When monoclinic In2AlAs3 in Cm, monoclinic is calculated with DFT-PBEsol, the volume of the conventional unit cell is 314.5 Å³ and the number of atoms in the cell is 12.
When trigonal Hf2TiW3C2 in P3m1, trigonal is calculated with DFT-r2SCAN, the volume of the conventional unit cell (8 atoms) is 119.1 Å³ and the volume per atom is 14.89 Å³.
We ran DFT-PBEsol on cubic Ni20B6Sn3 in Fm-3m, cubic and found that its volume of the conventional unit cell is 1177 Å³ and its number of formula units Z is 4.
We ran PBE+U on orthorhombic FeWO3F2 in Cmcm, orthorhombic and found that its volume of the conventional unit cell is 385.0 Å³ and its number of atoms in the cell is 28.
We ran DFT (LDA) on ScHfO2 in P63/mmc and found that its volume of the conventional unit cell (8 atoms) is 86.17 Å³.
We ran DFT-PBE on C15 CaPt2 in Fd-3m and found that its volume of the conventional unit cell is 458.5 Å³ and its number of formula units Z is 8.
When monoclinic TiRu3B2 in Cm, monoclinic is calculated with DFT-r2SCAN, the volume of the conventional unit cell is 957.6 Å³ and the number of formula units Z is 14.
We ran DFT-r2SCAN on rhombohedral MnVO2 in R-3m, rhombohedral and found that its volume of the conventional unit cell (hexagonal axes) is 123.1 Å³ and its number of formula units Z is 3.